Computed values

| Formula | Space group | Method | Result |
|---|---|---|---|
| Al5CuCo | Cm, #8 | PBEsol | cell volume 196.7 Å³; number of atoms in the cell 14 |
| GaPt3La2Ge4 | P-4m2, #115 | r2SCAN | cell volume (Z = 1) 196.3 Å³; volume per atom 19.63 Å³ |
| NaLiPuBr6 | P-31c | r2SCAN+rVV10 | cell volume (Z = 2) 535.1 Å³; volume per atom 29.73 Å³ |
| Mg11As4Se5 | C2/m | r2SCAN | cell volume 2004 Å³; number of formula units Z 4 |
| Ag3YB | Pm-3m, #221 | PBEsol | cell volume (Z = 1) 86.36 Å³ |
| RbGeICl2 | Cm, #8 | r2SCAN+rVV10 | cell volume 346.9 Å³; number of atoms in the cell 10; volume per atom 34.69 Å³ |
| gold | R-3m, #166 | PBEsol | cell volume (hexagonal axes) 153.1 Å³; number of atoms in the cell 9 |
| Zn2SiAs3 | Cm, #8 | MACE-MPA-0 (machine-learned potential) | cell volume (12 atoms) 273.0 Å³; volume per atom 22.75 Å³ |
| Cu3Ni | Pmmm, #47 | MEAM (force field) | cell volume 46.28 Å³; number of atoms in the cell 4 |
| In2Ca2O5 | Ima2, #46 | SevenNet-0 (machine-learned potential) | cell volume 527.1 Å³; number of formula units Z 4; volume per atom 14.64 Å³ |
| La2Pd2SnAs | P-6m2 | PBEsol | cell volume 140.4 Å³; number of formula units Z 1; volume per atom 23.40 Å³ |
| Au5Ir | C2/m, #12 | PET-OMat-S (machine-learned potential) | cell volume (12 atoms) 207.6 Å³ |
| ZrHf2SSe5 | Cm, #8 | optB88-vdW | cell volume 456.3 Å³; number of atoms in the cell 18; volume per atom 25.35 Å³ |
| Ca10V6O25 | P-6 | r2SCAN+U | cell volume (Z = 1) 587.9 Å³ |
| CuPt2Zr2YSb4 | Cc, #9 | r2SCAN | cell volume (Z = 4) 853.2 Å³; volume per atom 21.33 Å³ |
| tetragonal TlInSe2 | I4/mcm | r2SCAN | cell volume 461.7 Å³; number of atoms in the cell 16 |